Calculations on monoclinic K3CePu2O9 (#8) with DFT (r2SCAN) yield an average volume per atom of 16 Å^3/atom.

Calculations on orthorhombic Ca5Bi6NiO12Cl6 (#38) with hybrid DFT (HSE06) yield a calculated smallest direct band-gap energy E_g,dir of 3.77 eV.